DFT results

Task: estimate the EAM (force field) result for CoFe2Ni2Pt3 in R3m.
Answer: unit cell volume (hexagonal axes) 301.1 Å³ and number of atoms in the cell 24

Task: estimate the r2SCAN result for Al2Ta5Ti in P-4m2.
Answer: unit-cell volume 137.9 Å³ and number of atoms in the cell 8

Q: What does MACE-MPA-0 (machine-learned potential) give for CsIO6Ti in P312?
A: The volume of the conventional unit cell (Z = 1) is 166.2 Å³.

Q: What does PBE give for rutile-type O2Ru?
A: The cell volume is 64.28 Å³ and the number of atoms in the cell is 6.

Q: What does HSE06 give for CsCuHfSSe2 in Cmcm?
A: The unit cell volume (Z = 4) is 617.8 Å³.

Task: estimate the SevenNet-l3i5+D3(BJ) (machine-learned potential) result for LiO3P in R-3c.
Answer: volume of the unit cell (hexagonal axes) 315.3 Å³, number of formula units Z 6 and volume per atom 10.51 Å³

Q: What does r2SCAN give for Ba2SrSeO6 in Fm-3m?
A: The cell volume (Z = 4) is 588.4 Å³.

Task: estimate the PBEsol result for Sr2IrPt3Al4 in P-4m2.
Answer: cell volume V 190.7 Å³ and number of atoms in the cell 10

Task: estimate the HSE06 result for ZrTi2SiO8 in Cmmm.
Answer: volume of the unit cell 245.0 Å³ and number of atoms in the cell 24

Q: What does r2SCAN give for CuNi3S8 in R-3?
A: The volume of the conventional unit cell (hexagonal axes, Z = 3) is 556.6 Å³.

Q: What does PBE+U give for AsInMn2O6 in Cmcm?
A: The volume of the conventional unit cell is 610.0 Å³ and the number of formula units Z is 4.

Q: What does PBEsol give for Sn4CdHgSe2Te4 in C2?
A: The unit cell volume is 673.7 Å³ and the number of formula units Z is 2.